{"compound": "chalcopyrite CuAlTe₂", "system": "gap: HSE06, wavelength: 1550, thickness: 500", "method": "r²SCAN", "computed Kane parameter Ep for the transition across the lowest direct bandgap [eV]": 0.00}